Calculated properties

| crystal | symmetry | system | theory | cleavage energy [meV/Å²] | tensile surface stress averaged over directions [N/m] |
|---|---|---|---|---|---|
| 1T-HfSe2 (0001) | No. 164 | terminated by Se over Hf | r2SCAN+rVV10 | 19.7 | -0.1 |